cesium hexafluorohafnate (Cs2HfF6) (P-3m1), F self-interstitial, in the growth that favours it most | r²SCAN with HSE06 band edges (remark: further charges may be stable) | ΔHf (EF = E_VBM + Eg/2) -0.16 eV
3C-silicon carbide, Zr-on-Si substitution, in the growth that favours it most | r²SCAN with HSE06 band edges | ΔHf (EF = E_VBM + Eg/2) 3.51 eV
Hf2N2S (Immm), Dy-on-Hf substitution, in the growth that favours it most | r²SCAN with HSE06 band edges | ΔHf (EF = E_VBM + Eg/2) 0.74 eV
BaSn2O2(OH)2 (P21/m), Cl on O's site, site 2e at 0.53 0.25 0.36, in equilibrium with the phases into which the crystal would decompose | r²SCAN+rVV10 with HSE06 band edges | ΔHf (EF = E_VBM + Eg/2) 1.56 eV
Cd3MgSe4 (P-43m), Ni-on-Mg substitution, in the growth that favours it most | r²SCAN+rVV10 with HSE06 band edges | ΔHf (EF = E_VBM + Eg/2) 0.63 eV
CeHf3O8 (P-1), Y on Ce's site, in the growth that favours it most | r²SCAN with HSE06 band edges | ΔHf (EF = E_VBM + Eg/2) 0.05 eV
scheelite-type zirconium germanate, N-on-O substitution, in the growth that favours it most | r²SCAN with HSE06 band edges | ΔHf (EF = E_VBM + Eg/2) 2.45 eV
Ga2S3 (Imm2), interstitial H, in the growth that favours it most | r²SCAN with HSE06 band edges | ΔHf (EF = E_VBM + Eg/2) 1.05 eV
O3Sr (Aea2), Cl-on-O substitution, site 8b at 0.12 0.14 0.62, in equilibrium with the phases into which the crystal would decompose | r²SCAN with HSE06 band edges (remark: further charges may be stable) | ΔHf (EF = E_VBM + Eg/2) 0.12 eV
Se3TeZn4 (R3m), Al-on-Zn substitution, site 3a at 0 0 0, in the growth that favours it most | r²SCAN+rVV10 with HSE06 band edges | ΔHf (EF = E_VBM + Eg/2) 0.15 eV
ZnAlAsS (R3m), As on S's site, in the growth that favours it most | r²SCAN with HSE06 band edges (remark: further charges may be stable) | ΔHf (EF = E_VBM + Eg/2) 0.01 eV
Sr2GaSiP (P21/m), Cr on Ga's site, in the growth that favours it most | r²SCAN+rVV10 with HSE06 band edges | ΔHf (EF = E_VBM + Eg/2) 1.28 eV